DFT results

Li2Cu2TiTe4 [#12] was studied in r2SCAN+rVV10, where its net magnetization equals 0.00 Bohr magnetons per atom.
Sr3GaSn2 [Pnma] was studied in r²SCAN, where its V/N equals 34.1 Å^3/atom.
RbFeSe2 [#15] (at 300 K) was studied in r2SCAN+rVV10, where its phonon frequency below which 50% of the heat is carried for a grain size of 100 nm equals 51 1/cm and its phonon frequency below which 90% of the heat is carried for a grain size of 100 nm equals 249 1/cm.
Within Meep, on r2SCAN, K2NiF4-type Sr2FeO4 is found to have a wire-grid extinction ratio (ER) at λ = 248 nm of 4.3 dB and a TM transmittance of the wire-grid polarizer at 248 nm of 71 %.
Within r²SCAN, Y4SeS3 [#221] is found to have a mean ε2 over 800–2500 nm (interband only, no Drude term) of 2.0.
ZnBeTe2 [#31] was studied in r2SCAN+rVV10 and r2SCAN, where its maximum TSM electromechanical coupling k² equals 0.2 %, its thin-film piezo coefficient e31f (max.) equals 0.09 C/m2 and its energy harvesting figure of merit in the optimum orientation equals 0.1 GPa.
Mg on In's site in BiIn2GaS6 [P21/m] (site 2e at 0.24 0.25 0.78, in the growth that favours it most) was studied in r2SCAN+rVV10 with HSE06 band edges (remark: further charges may be stable), where its ΔEf(q = 0) with the Fermi energy at the VBM equals 1.18 eV and its ΔEf(q = -1) with the Fermi energy at the VBM equals 1.56 eV.
Im-3m Cr(110) on Im-3m Fe(110) was studied in r2SCAN+rVV10, where its ideal work of separation (W_sep) equals 5.65 J/m^2, its shortest interatomic distance across the interface equals 2.52 Å and its work function difference (Cr minus Fe) equals 0.01 eV.